Computed values

DFT-r2SCAN gives Sr2Zn15Ga2 (R-3m) a cell volume V (hexagonal axes, 57 atoms) of 949.0 Å³.
DFT-r2SCAN gives Mn4Zn3GaGe4 (Amm2) a volume of the unit cell (24 atoms) of 357.2 Å³.
DFT-HSE06 predicts that CdAl4P4S (R3m) has a volume of the unit cell (hexagonal axes) of 637.5 Å³ and a number of formula units Z of 3.
DFT-r2SCAN predicts that CaCo2B2N (I4/mmm) (remark: doubtful) has a cell volume V (Z = 2) of 123.6 Å³.
PET-OMat-S (machine-learned potential) predicts that titanium dioxide(B) (C2/m) has a unit cell volume of 293.5 Å³ and a number of atoms in the cell of 24.
DFT-PBEsol gives K2AgSbI6 (Fm-3m) a volume of the unit cell (40 atoms) of 1629 Å³.
DFT-r2SCAN predicts that ScRuGe (P-62m) has a cell volume V of 145.0 Å³, a number of formula units Z of 3 and a volume per atom of 16.11 Å³.
r2SCAN+rVV10 predicts that ZnBeO2 (I-42d) has a unit-cell volume (16 atoms) of 143.0 Å³.
r2SCAN+D4 predicts that cadmium selenide (CdSe) (P4/nmm) has a conventional cell volume of 100.3 Å³ and a number of formula units Z of 2.
DFT-PBEsol gives gallium phosphide (GaP) a volume of the unit cell (8 atoms) of 160.8 Å³.
DFT-HSE06 predicts that BaZrTi2O7 (C2) has a volume of the conventional unit cell (22 atoms) of 336.3 Å³ and a volume per atom of 15.29 Å³.
r2SCAN0 gives full-Heusler Pd2HfGa a volume of the unit cell (Z = 4) of 256.6 Å³ and a volume per atom of 16.04 Å³.
DFT-HSE06 gives lithium iron(III) oxide (LiFeO2) (P6_3mc) a volume of the unit cell of 146.2 Å³ and a number of formula units Z of 4.
DFT-PBEsol gives B1 silver bromide a unit cell volume (8 atoms) of 184.1 Å³.
vdW-DF2 predicts that lawrencite (ferrous chloride) has a unit cell volume (hexagonal axes, 9 atoms) of 206.5 Å³ and a volume per atom of 22.95 Å³.
DFT-r2SCAN predicts that SnPb5SeS5 (Pm) has a conventional cell volume (Z = 1) of 323.7 Å³.